Crystal; Symmetry; Case; Theory; Remark; Result
Y₄PdZn; F4̄3m; -; r2SCAN; -; "imaginary part of the interband dielectric function at 0.5 eV 66; imaginary part of the interband dielectric function at 0.75 eV 42; imaginary part of the interband dielectric function at 1 eV 28; imaginary part of the interband dielectric function at 1.25 eV 27; imaginary part of the interband dielectric function at 1.5 eV 22; imaginary part of the interband dielectric function at 2 eV 18"
SnRuSbO₆; P4₂nm; -; r2SCAN; -; "EFG Vzz (Sb) 5.08 ×10²¹ V/m²; electric field gradient asymmetry η at the antimony nucleus 0.53; magnitude of the Sb quadrupole coupling constant 66.7 MHz; highest pure quadrupole resonance frequency of antimony 19.1 MHz"
Sr₂RuNbO₆; I4/m; at T = 300 K; r2SCAN; -; "third-order force as a percentage of the second-order force for classical thermal displacements 14; Γ_4ph as a percentage of Γ_total for heat-carrying phonons 13; coherence contribution to lattice thermal conductivity in percent 10"
Rb₂Eu₂BiSb; P4mm; -; r2SCAN with spin–orbit coupling; -; orbital contribution to the Eu magnetic moment with spins oriented along the c axis -0.070 μB
Rb₂PbCeSe₄; P2/m; -; r2SCAN+rVV10; -; "hole effective mass mh* at 7° from [100] 0.48 m₀; hole effective mass along b 1.5 m₀; hole effective mass at 7° from the normal to the ab plane 3.5 m₀"
Al₀.₂₅Hf₀.₁₂₅O₀.₆₂₅ glass; -; substitutional Ir impurity at the Al site (Ir_Al); HSE06; "this method missed its lab check; a learned potential made the glass"; "SD of vertical charge transition level from E_VBM across defect sites (q: -1 → -2) 0.48 eV; SD of vertical charge transition level from E_VBM across defect sites (q: -2 → -1) 0.29 eV"
sillenite Bi₁₂GeO₂₀(110) surface; -; outermost layer a half layer of Bi, subsurface 3 O, from the bulk band edges; HSE06; -; E_vac − E_CBM 2.55 eV
CaLa2Mg; P4/mmm; -; r2SCAN; -; "PDOS(EF) of calcium 3d orbitals per eV per atom of Ca 0.54; PDOS(EF) of lanthanum 5d orbitals per eV per atom of La 1.23; PDOS(EF) of lanthanum 4f orbitals per eV per atom of La 0.11"